Computed values

## BaAu2F8 in I-4
DFT-r2SCAN results
shear modulus: 8.1 GPa
elastic modulus (E): 21.8 GPa
Poisson's ratio ν: 0.35
D_calc: 6.31 g/cm3
B: 22.7 GPa
universal anisotropy index A^U: 0.96

## KTlSnTe2 in C2/m
r2SCAN+rVV10 results
EFG tensor eigenvalue V_zz for Sn: -10.9 ×10²¹ V/m²
η_Q(Sn): 0.46

## TlHg3As2Cl3 in Pbcm
r2SCAN+rVV10 results
m_e* along c: 0.29 m_0
m_e* along a: 0.30 m_0
m_e*[010]: 0.54 m_0

## SrPdSn2Ge in I4mm
DFT-r2SCAN results
reflectivity at 450 nm: 60 %
reflectivity at 550 nm: 57 %
reflectivity at 633 nm: 54 %
reflectivity at 650 nm: 54 %

## Mg2HgZnSe4 in I-42m, holes
r2SCAN + spin-orbit coupling results
Seebeck coefficient (1e+18 cm⁻³ doping, 600 K): 652 uV/K
Seebeck coefficient (1e+19 cm⁻³ doping, 600 K): 455 uV/K
Seebeck coefficient (1e+20 cm⁻³ doping, 600 K): 264 uV/K
Seebeck coefficient (1e+21 cm⁻³ doping, 600 K): 115 uV/K

## Ca9CdO10 in C2/m, substitutional cobalt on the cadmium site
r2SCAN with HSE06 band edges results
remark: further charges may be stable
zero-phonon line for electron capture in charge state +1: 3.52 eV
lattice reorganization energy λ (e⁻ capture, initial q = +1): 1.28 eV
average phonon energy for electron capture in charge state +1: 50 meV
lower bound on the electron–phonon coupling strength (Huang–Rhys S) for electron capture at defect charge +1: 25.4
classical NMP barrier (e⁻ capture, initial charge state +1): 0.98 eV
emission maximum assuming radiative electron capture by a center of charge +1: 2.24 eV

## Mg4Pd3In in P4/mmm, Al substituting for Mg, 1 in 16
DFT (LDA) results
D(E) averaged from about 0.4 eV below to about 0.4 eV above E_F: 0.332 states/eV per atom

## V5Cr4Ru in P4/mmm
r2SCAN + spin-orbit coupling results
μ₀M_spin: 0.18 T